According to r2SCAN+rVV10, Nb₂SiTe₄ in #2 has an electron affinity E_EA of the free-standing monolayer of 4.24 eV, a layer thickness between outermost atomic planes of 3.76 Å, an interlayer d-spacing of the bulk of 7.18 Å and a distance of closest approach between atoms of different layers of 3.90 Å.
According to DFT (r2SCAN), Y₄SbAsS₂ in #10 has a ΔE_f of -1.91 eV per atom.
According to DFT (r2SCAN), Mg₂ZrZn₃ in #123 has an imaginary dielectric function ε_2 (interband only) at 0.5 eV of 78, an imaginary dielectric function ε_2 (interband only) at 0.75 eV of 58, an imaginary dielectric function ε_2 (interband only) at 1 eV of 69, an imaginary dielectric function ε_2 (interband only) at 1.25 eV of 35, an imaginary dielectric function ε_2 (interband only) at 1.5 eV of 27 and an imaginary dielectric function ε_2 (interband only) at 2 eV of 22.
At the DFT (r2SCAN) level, YMg2Ga6 in P6/mmm shows an average volume per atom of 18.9 Å³ per atom.